Simulation summary

With r2SCAN, we obtain for Ba2AlTaO6 (Fm-3m) a convex hull distance ΔE$_{hull}$ of 0.0 meV/atom, a cohesive energy per atom of 6.57 eV/atom, a theoretical density of 7.58 g/cm^3 and a formation energy per atom including spin-orbit coupling of -3.297 eV/atom.
With r2SCAN+U, we obtain for FeP2O7 (Cc) a convex hull distance ΔE$_{hull}$ of 139 meV/atom and a theoretical density of 2.95 g/cm^3.